DFT results

HSE run on a-La2O3, Nb_La, averaged over sites (remark: this method failed its lab check; a learned potential made the glass) finished: (2+/+) CTL above the VBM = 3.80 eV, (2+/+) CTL below the CBM = 0.96 eV, (+/0) CTL above the VBM = 3.87 eV, (+/0) CTL below the CBM = 0.89 eV, (0/−) CTL above the VBM = 4.15 eV, (0/−) CTL below the CBM = 0.61 eV
r²SCAN+rVV10 run on IrO2(110) (rutile type)/Ni(111) interface (remark: this method failed its lab check) finished: reversible work per unit area to separate the interface into two free surfaces = 2.78 J m-2, work of adhesion (capped at twice the metal surface energy) = 2.78 J m-2, contact angle = 83 degrees
r²SCAN shifted to the HSE06 gap run on Na2PdS2 in #36 finished: computed absorption onset energy minus bandgap = 0.59 eV, direct absorption onset at α = 10 μm⁻¹ = 2.76 eV, direct absorption coefficient at 589 nm = 0.00 per μm, ideal PCE at 0.5 μm absorber thickness (direct transitions only) = 7.6 %
r²SCAN+rVV10 run on film of Bi(01-12) on ScAlN2(110) [wurtzite (10-10)] finished: shortest nearest-neighbour distance across the interface = 2.35 angstrom, interface dipole potential step ΔV = 0.824 eV
SevenNet-0 (machine-learned potential) run on SrPdO3 in #186 (remark: without LO-TO splitting) finished: highest optical phonon frequency at Γ = 629 1/cm
r²SCAN run on LuMn6Sn6 in #191 finished: logarithmic volume derivative of the magnetic moment = 0.93, B = 64.0 GPa
r²SCAN shifted to the HSE06 gap+SOC run on FrRbAt2O6 in #6 finished: computed absorption onset energy minus bandgap = 0.01 eV, direct absorption onset at α = 10 μm⁻¹ = 3.18 eV, direct absorption coefficient at 589 nm = 0.97 per μm, ideal PCE at 0.5 μm absorber thickness (direct transitions only) = 19.3 %
r²SCAN run on Sc3Ag2Sn4 in #12 finished: reflectance at 450 nm = 51 %, reflectance at 550 nm = 56 %, reflectance at 633 nm = 55 %, reflectance at 650 nm = 55 %
r²SCAN+rVV10 run on NiPtSe2Br2 in P-3m1, temperature: 300 finished: four-phonon (4ph) share of scattering among the phonons responsible for heat transport at 300 K from the Peierls–Boltzmann equation in r2SCAN = 8.1 %, phonon mean-free-path at a normalised accumulated thermal conductivity of 0.5 at 300 K (Peierls–Boltzmann equation, r²SCAN) = 65.7 nm
r²SCAN and r²SCAN+rVV10 run on HgCd2S3 in Cmc21 finished: electronic part of the relative permittivity (ε_el) = 6.33, ε_ion = 5.09, optical index n = 2.51, Δn = 0.023, reflectivity below the band gap = 0.186, electronic contribution to the polarizability = 23.1 Å³ per formula unit
r²SCAN+U run on Cr3Sb(PO4)6 in #1 finished: conduction-band effective mass = 19.00 m₀
r²SCAN run on Nb6OsPt in #200 finished: computed energy gap = 0.00 eV
GGA-PBEsol run on LaAgPb2Al in #119 finished: mean atomic volume = 25.6 Å³/atom
r²SCAN+rVV10 run on CsMg4AsP2 in #123 finished: ΔE_hull = 18 meV atom⁻¹, E_coh per atom = 3.09 eV atom⁻¹, calculated density = 2.99 g/cm^3
r²SCAN+rVV10 run on KSr2Ni5Ge5 in #129, spin polarization neglected finished: mean atomic volume = 20.0 Å³/atom
r²SCAN+rVV10 run on C12H24B2F8GdNa5O21 in #155 finished: minimum hydrogen–oxygen bond distance d_min = 0.96 angstrom, minimum hydrogen–carbon bond distance d_min = 1.10 angstrom, minimum carbon–oxygen bond distance d_min = 1.24 angstrom, minimum boron–fluorine bond distance d_min = 1.39 angstrom, minimum sodium–oxygen bond distance d_min = 2.28 angstrom, minimum gadolinium–oxygen bond distance d_min = 2.37 angstrom
r²SCAN+rVV10 run on C13H14FIN2 in #2 finished: computed direct band gap with SOC = 3.36 eV
r²SCAN run on LaY2Pt in #63 finished: DOS at E_F with SOC = 0.90 per eV per atom, spin-orbit-corrected cohesive energy E_coh = 4.98 eV atom⁻¹
r²SCAN run on CaPtP in #109 finished: density of states at the Fermi energy = 0.35 per eV per atom
PET-MAD-S 1.6 (machine-learned potential) run on YHfP2 in R-3m (remark: without LO-TO splitting) finished: highest optical phonon frequency at Γ = 338 1/cm
r²SCAN run on Li8Zn2Ge3 in #167 finished: modulus of elasticity in shear = 38.8 GPa, tensile modulus = 88.6 GPa, lateral contraction ratio ν = 0.14, calculated density = 3.42 g/cm^3, B = 40.1 GPa, universal elastic anisotropy index = 0.63
MACE-MPA-0 (machine-learned potential) run on La2NiPdMn2Ge4 in #21 finished: Hill-averaged shear modulus G_H = 48.97 GPa, modulus of elasticity (Hill average) = 123.9 GPa, maximum phonon frequency at Γ (simulation cell) = 213.2 1/cm, enthalpy of mixing ΔH_mix from the I-4m2 end members LaPdMnGe2 and LaNiMnGe2 = -6.605 meV atom⁻¹, Poisson's ratio ν_H in the Hill approximation = 0.265, v_L (polycrystal) = 4.566 km s⁻¹
DFT-LDA run on Ag4Al3 in R3m, (11-20) surface, 4.4 Å film finished: WF = 4.41 eV
r²SCAN run on BaCuAl2 in #166 finished: ⟨q_Bader⟩(Ba) = 1.10 e, ⟨q_Bader⟩(Cu) = -1.92 e, ⟨q_Bader⟩(Al) = 0.41 e